Calculated properties

Calculations on manganese nickel phosphide (MnNiP) in P-62m, #189 with RPBE (remark: other calculations of this phase find no net moment) yield a magnetic moment of 2.22 μB per formula unit.
With r2SCAN, we obtain for CuMo6S8 in R-3 a total spin moment of 0.00 μB/formula unit.
With LDA, we obtain for copper cobalt germanide (CuCo2Ge2) in Pmma, #51 a total spin moment per formula unit of 0.07 μB.
With PBEsol, we obtain for MgCu2Al in Fm-3m a magnetic moment of 0.00 μB per formula unit.
With r2SCAN, we obtain for Ca2Ni3Ir in R-3m a total magnetic moment of 0.30 μB per formula unit.
With HSEsol, we obtain for intermetallic Sc2MnRh3 in Cmmm, #65 a total magnetic moment of 4.60 μB/formula unit.
Calculations on intermetallic MoCo2 in Fd-3m, #227 with LAK (remark: another spin order may be lower) yield a total magnetic moment of 4.35 μB per formula unit.
With r2SCAN, we obtain for tantalum oxide (Ta2O3) in R-3, #148 a total spin moment per formula unit of 0.00 μB.
With r2SCAN+U, we obtain for La2FeSnO6 in R-3 a net moment of 0.00 μB per formula unit.
With HSE06, we obtain for copper scandium oxide (CuScO2) in P2/c, #13 a total spin moment per formula unit of 0.00 μB.
Calculations on monoclinic lithium zirconate with HSE06 yield a net magnetic moment of 0.00 μB per formula unit.
Calculations on cobalt iron sulfide (CoFeS2) in I-42d, #122 with r2SCAN yield a net magnetic moment per formula unit of 0.00 μB.